CuGaCl4 (I-4); r2SCANh; unit cell volume 300.1 Å³; number of formula units Z 2
W4(N2)(N3H)(N3)22 (P1); HSE06+D3; unit cell volume 1162 Å³; number of formula units Z 1
VCr3SeS5 (P1); HISS (remark: not the ground state); unit cell volume 181.8 Å³; number of atoms in the cell 10
Cs2AgBiCl6 double perovskite (Fm-3m); optB88-vdW; unit cell volume (Z = 4) 1282 Å³; volume per atom 32.05 Å³
TiCl2 (Pc); r2SCAN+U+rVV10; unit cell volume (Z = 2) 130.1 Å³
Zn3SeTe2 (P63mc); SevenNet-l3i5 (machine-learned potential); unit cell volume (Z = 2) 332.4 Å³; volume per atom 27.70 Å³
Li3Pt3BeB (P-6); DFT-r2SCAN; unit cell volume (8 atoms) 96.16 Å³
Mn3CoNi4 (Cmmm); DFT-PBE; unit cell volume (16 atoms) 191.0 Å³
MgSc2Ga (P4/mmm); DFT-PBEsol; unit cell volume (4 atoms) 79.34 Å³
AlB2-type TaB2; WC; unit cell volume (3 atoms) 27.24 Å³; volume per atom 9.081 Å³
Sr3Ag2 (P4/mbm); SCAN; unit cell volume (Z = 2) 335.0 Å³
In2Ga5P3Sb4 (R3m); DFT-r2SCAN; unit cell volume (hexagonal axes, Z = 3) 1120 Å³
Na2CdSSe (Cm); DFT-PBEsol; unit cell volume (Z = 2) 232.4 Å³
ZrWMo2N4 (P2/m); PET-MAD-S 1.6 (machine-learned potential); unit cell volume 84.60 Å³; number of formula units Z 1
SnHg2ZnS4 (I-42m); mBEEF; unit cell volume (16 atoms) 416.9 Å³; volume per atom 26.06 Å³
NaGaS2 (I-42d); DFT-r2SCAN; unit cell volume (16 atoms) 364.0 Å³; volume per atom 22.75 Å³
ZrTiO4 (I41/amd); rigid-ion Morse (force field); unit cell volume (24 atoms) 296.6 Å³
GdO (Fm-3m); DFT-r2SCAN; unit cell volume 115.8 Å³; number of atoms in the cell 8; volume per atom 14.47 Å³
RbKMg2As2 (P4mm); PET-OMat-S (machine-learned potential); unit cell volume 172.0 Å³; number of formula units Z 1; volume per atom 28.66 Å³
Ge3Sn (R3m); DFT-PBE; unit cell volume (hexagonal axes) 323.4 Å³; number of atoms in the cell 12
W2B3 (Imm2); DFT-r2SCAN; unit cell volume (Z = 2) 97.00 Å³
ZrCl (P-3m1); DFT (LDA); unit cell volume (Z = 2) 83.52 Å³
Cs2Hg3C22 (Cmcm); DFT-r2SCAN; unit cell volume 1528 Å³; number of atoms in the cell 108; volume per atom 14.15 Å³
NaLiTaNbO6 (R3); PET-MAD-S 1.6+D3(BJ) (machine-learned potential); unit cell volume (hexagonal axes, 30 atoms) 335.5 Å³
K2ZnTe2 (Ibam); HSE06+D3; unit cell volume (20 atoms) 661.6 Å³
Cs3InO3 (P21/c); DFT-HSE06; unit cell volume 715.4 Å³; number of formula units Z 4
B8 BaO; DFT-r2SCAN; unit cell volume (Z = 2) 82.24 Å³
K5PtAuO2 (P4/mmm); MACE-MPA-0 (machine-learned potential); unit cell volume (9 atoms) 270.0 Å³
Bi2O3 (R-3c); rev-vdW-DF2; unit cell volume (hexagonal axes, 30 atoms) 487.8 Å³; volume per atom 16.26 Å³
CuGeSiP3 (Cm); DFT-r2SCAN; unit cell volume (Z = 4) 443.3 Å³
NiAlCrO4 (Imma); r2SCAN+U; unit cell volume 275.8 Å³; number of atoms in the cell 28
TaWMoP3 (Amm2); DFT-r2SCAN; unit cell volume (12 atoms) 178.8 Å³